DFT results

Formula	Space group	Theory	Result
AlLiS2	R-3m	r2SCAN	volume of the conventional unit cell (hexagonal axes, Z = 3) 190.7 Å³
Ni3Ru3Fe2	Pmmm	PET-OMat-S (machine-learned potential)	cell volume 97.41 Å³; number of atoms in the cell 8